r2SCAN+rVV10 and r2SCAN predicts that antiperovskite Sr3SbN [Pm-3m] has a Raman efficiency of the strongest peak of 0 ×10⁻⁹ per cm per sr, a spectrally integrated Raman efficiency (all bands) of 0 ×10⁻⁹ per cm per sr and a Tr(ε_∞)/3 of 8.24.